Simulation summary

| formula | space group | theory | remark | net moment [μB per formula unit] |
|---|---|---|---|---|
| rhombohedral AlBiLaO6Ru | R3 | LDA | another spin order may be lower | 1.00 |
| hexagonal iron monoantimonide | P6_3/mmc | PBE | other calculations of this phase find no net moment | 1.27 |
| monoclinic beryllium diphosphide | C2/c | HSE06 | - | 0.00 |
| Hg2WO4 | C2/c | r2SCAN+U | - | 0.00 |
| NbMnNi2Sb2 | P-4m2 | r²SCAN | - | 5.32 |
| Sr2Pb2Ti3O10 | Fmm2 | r²SCAN | - | 0.00 |
| trigonal Li2MgPd2 | P-3m1 | r²SCAN | - | 0.00 |
| rhombohedral Be3CuTi2 | R-3m | PBEsol | - | 2.09 |
| cubic BaInKMoO6 | F-43m | r²SCAN | - | 0.00 |
| orthorhombic Ni2PbY5 | Pmmn | r²SCAN | - | 0.00 |
| rhombohedral CaPSY | R3m | r2SCAN+rVV10 | - | 0.00 |
| tetragonal HoOs2Pb2 | I4/mmm | PBE | another spin order may be lower | 3.58 |
| Ba2LuTaO6 | Fm-3m | r2SCAN+U | - | 0.00 |
| rhombohedral CoFePd5 | R3m | r²SCAN | another spin order may be lower | 6.77 |
| Sr4TiRuO8 | Cmmm | PBEsol | other calculations of this phase find no net moment | 2.00 |
| rhombohedral B2HfO6Sr | R-3 | r²SCAN | - | 0.00 |
| tetragonal Au2TiV5 | P-4m2 | r²SCAN | - | 0.00 |
| orthorhombic AlMoO6Ti | Cmmm | r²SCAN | - | 0.00 |
| orthorhombic CoPd2 | Immm | r²SCAN | - | 2.75 |
| hexagonal BFe6Ge2 | P-62m | r2SCAN-L | - | 13.07 |
| tetragonal Bi2MgZr3 | P4/nmm | r2SCAN+rVV10 | - | 0.00 |
| orthorhombic samarium(III) telluride | Pnma | HSE06+D3 | 4f moments left out | 0.00 |
| monoclinic As2BaFe | P2_1/m | r²SCAN | - | 0.00 |
| tetragonal Ni3O4Pb | P4/nmm | r2SCAN+U | - | 0.00 |
| CuGe2O5 | Pmma | r²SCAN | - | 0.00 |
| MgVBr4 | P2/m | LDA | other calculations of this phase find no net moment | 3.0 |
| orthorhombic Li2O6SnTe | Pnn2 | r²SCAN | - | 0.00 |
| orthorhombic Ag2F7InV | Imma | r²SCAN | another spin order may be lower | 2.8 |
| monoclinic N11ScTi8 | C2/m | r²SCAN | - | 0.00 |
| Cs2NaSbF6 | Fm-3m | r²SCAN | - | 0.00 |
| GdLu2Co6 | P-1 | r²SCAN | - | 0.1 |
| cubic Ag3As6Ge2Sn3 | I-43m | HSEsol | - | 0.00 |